Calculated properties

When K2Al2SeS3 [P1] is calculated with r²SCAN, the average distance from Se to its 2 nearest neighbors is 2.405 Å.
We ran r²SCAN+rVV10 on MnFe2Te3 [P21/m] and found that its net magnetization is 0.0 μB/atom.
When Sr4PtAu3 [Pmm2] is calculated with r²SCAN, the reflectivity at 450 nm is 37 %, the reflectivity at 550 nm is 37 %, the reflectivity at 633 nm is 40 % and the reflectivity at 650 nm is 40 %.
When RuTeCl [P-1] is calculated with rev-vdW-DF2, the V/N is 22 Å^3/atom.
We ran HSE06 on Cu(BF4)F [C2/c] and found that its clamped-ion dielectric permittivity ε(∞) is 1.96, its index of refraction (n) is 1.40, its optical anisotropy Δn is 0.070, its normal-incidence reflectance below the band gap is 0.028 and its clamped-ion polarisability is 4.95 Å³ per formula unit.
When the interface between a-LuTbO3 and gallium nitride is calculated with r²SCAN with hybrid band edges (remark: a learned potential made the glass; 4f levels left out), the valence band offset ΔE_v (positive if lower in LuTbO3) is 1.148 eV.
We ran r²SCAN+rVV10 on TlSeS2 [P1] and found that its average volume of thallium atoms by Bader partitioning is 30.9 Å3, its average volume of selenium atoms by Bader partitioning is 28.9 Å3 and its average volume of sulfur atoms by Bader partitioning is 26.2 Å3.
When PbZr0.5Hf0.5O3/LaLuO3 on PbZr0.5Hf0.5O3(001) is calculated with a dielectric-dependent hybrid+SOC (remark: this method failed a lab check: barrier for electrons), the conduction band offset ΔE_c (positive if lower in PbZr0.5Hf0.5O3) is 2.775 eV.